Calculated properties

CePtBr6 (C2/m, no. 12)
functional: DFT (r2SCAN)
r²SCAN bandgap excluding SOC: 0.50 eV

Ca2Al3O5(OH)3 (Cmce, no. 64)
functional: DFT (r2SCAN)
V/N: 11 Å³ per atom

NiB4 (R-3m, no. 166), -1.6% (0001) biaxial strain
functional: PBEsol+DMFT
maximum long-time d-shell magnetic moment in the paramagnetic phase: 0.031 μB
instantaneous d-shell moment (maximum over sites): 1.048 μB
quasiparticle mass enhancement 1/Z: 1.062

BaSe2 (C2/c, no. 15)
functional: r2SCAN+rVV10
barium 5p occupation number per atom: 6.0
mean energy of the filled barium 5p states measured from the valence band edge: -12.36 eV
selenium 4p occupation number per atom: 4.8
mean energy of the filled selenium 4p states measured from the valence band edge: -2.00 eV